DFT results

BiAlSe3 [Ama2] was studied in r2SCAN and r2SCAN+rVV10, where its largest linear electro-optic coefficient equals 3.56 pm/V, its max. electro-optic FOM (n³r) equals 65.8 pm/V and its maximum electro-optic figure of merit n³r/ε (ε along the field) equals 7.47 pm/V.
Within a dielectric-dependent hybrid + spin-orbit coupling, the β-Ga1.5Al0.5O3–β-Ga1.25Al0.75O3 heterointerface, coherently strained to (010)-oriented β-Ga1.5Al0.5O3 is found to have a band offset CBM(β-Ga1.25Al0.75O3) − CBM(β-Ga1.5Al0.5O3) of 0.292 eV, a calculated energy gap of β-Ga1.5Al0.5O3 of 5.583 eV and a calculated energy gap of β-Ga1.25Al0.75O3 of 5.912 eV.
Bi2Te3 [C2/m] was studied in HSE06 + spin-orbit coupling, where its intrinsic Seebeck coefficient along the least conductive principal axis at 300 K equals 98 μV/K, its intrinsic Seebeck coefficient along the least conductive principal axis at 600 K equals 56 μV/K and its intrinsic Seebeck coefficient along the least conductive principal axis at 900 K equals 30 μV/K.
BaPdZn2Si [I4mm] (+4.5% shear strain between [110] and [001]) was studied in SevenNet-l3i5 (machine-learned potential), where its strain energy per atom equals 3.907 meV per atom and its shearing stress equals 1.299 GPa.
Ti4C2SnPb [P2/m] was studied in HSE06, where its formation energy from the elements equals -0.7 eV per atom.
MgCrRu2 [P4/mmm] was studied in r2SCAN, where its R at λ = 450 nm equals 64 %, its R at λ = 550 nm equals 63 %, its R at λ = 633 nm equals 64 % and its R at λ = 650 nm equals 65 %.
cementite-type Cr3C was studied in r2SCAN, where its magnetization equals 0.009 T and its P(EF) equals -15 %.
Within r2SCAN+rVV10, Cs12HfSiTe2F16 [Cmmm] is found to have a density of 4.72 g/cm3, an E_compound − E_competing phases of 18 meV per atom and a cohesive energy of 4.25 eV per atom.